Simulation summary

- Ga12Ba32O [P1, no. 1]: r2SCAN+rVV10 volume of the unit cell 1837 Å³, number of formula units Z 1
- Zn2Au2YMg [P-3m1, no. 164]: mBEEF unit cell volume 112.8 Å³, number of atoms in the cell 6
- Ba2CuAl2 [R-3m]: HSE12 volume of the conventional unit cell (hexagonal axes) 510.8 Å³, number of formula units Z 3
- V2Nb3N5 [P-6m2]: PBEsol volume of the conventional unit cell 97.89 Å³, number of atoms in the cell 10